DFT results

compound	symmetry	theory	phonon contribution to the Helmholtz free energy (T = 50 K) [meV atom⁻¹]	phonon contribution to the Helmholtz free energy (T = 100 K) [meV atom⁻¹]	phonon contribution to the Helmholtz free energy (T = 200 K) [meV atom⁻¹]	phonon contribution to the Helmholtz free energy (T = 298 K) [meV atom⁻¹]	phonon contribution to the Helmholtz free energy (T = 600 K) [meV atom⁻¹]	phonon contribution to the Helmholtz free energy (T = 1000 K) [meV atom⁻¹]
SrAu2F8	I-4, no. 82	DFT (r2SCAN)	48	44	26	0.0	-121	-337
Cs2RuO4	Pnma	DFT (r2SCAN)	45	38	14	-19	-161	-406
Rb2PdI2Br4	I4/mmm, no. 139	r2SCAN+rVV10	14	3	-33	-81	-272	-586
HfGeS3	Pnma, no. 62	r2SCAN+rVV10	37	33	15	-13	-141	-369
Mg3ZnO4	Cm, no. 8	DFT (r2SCAN)	71	70	64	50	-26	-183
Sr2CaS3	P-3m1, no. 164	r2SCAN+rVV10	32	29	12	-15	-143	-372
Rb2Se3	Cmc21	r2SCAN+rVV10	17	8	-24	-67	-246	-542
europium(III) vanadate	I4_1/a, no. 88	DFT (r2SCAN)	69	67	58	41	-47	-218
LiYSeS	R3m, no. 160	DFT (r2SCAN)	31	28	10	-19	-149	-383
ScNi4As2	P4_2/mnm, no. 136	DFT (r2SCAN)	35	32	16	-10	-134	-356
Sr2CrNbO6	C2/m, no. 12	r2SCAN+U	62	60	50	32	-59	-236
Er3CuGeS7	P6_3, no. 173	DFT (r2SCAN)	37	34	16	-11	-136	-362
Cu4ZrTe4	I-42m, no. 121	r2SCAN+rVV10	23	17	-8	-44	-199	-465
BaGdCl5	C2/c, no. 15	r2SCAN+rVV10	26	22	-1	-34	-180	-433
Y2CrO6	C2/c, no. 15	DFT (r2SCAN)	69	67	57	40	-49	-223
ScFeSi	Pnma	DFT (r2SCAN)	44	43	31	10	-95	-293